vdW-DF-cx run on CsCl-type LuIr finished: unit-cell volume = 36.50 Å³, number of formula units Z = 1
PBE+U run on CsCoGaF6 in Imma finished: volume of the unit cell = 580.0 Å³, number of formula units Z = 4
WC run on CuTa2Sb3 in P-4m2 finished: unit-cell volume = 116.0 Å³, number of atoms in the cell = 6, volume per atom = 19.33 Å³
SevenNet-l3i5 (machine-learned potential) run on CuGaSSe in Cc finished: volume of the unit cell = 332.7 Å³, number of atoms in the cell = 16
mBEEF run on monoclinic InGa₂AlSb₂As₂ in Cm (remark: doubtful: the cell isn't fully relaxed) finished: unit cell volume = 435.6 Å³, number of formula units Z = 2
r2SCAN-L run on TaZnAg in P4/nmm finished: volume of the unit cell = 99.91 Å³, number of atoms in the cell = 6
DFT-r2SCAN run on tetragonal Ru₄CoAl₅ in P4/mmm finished: cell volume (10 atoms) = 129.2 Å³, volume per atom = 12.92 Å³
DFT-r2SCAN run on monoclinic Y₅GaN₆ in P2/m finished: unit cell volume (12 atoms) = 167.1 Å³, volume per atom = 13.92 Å³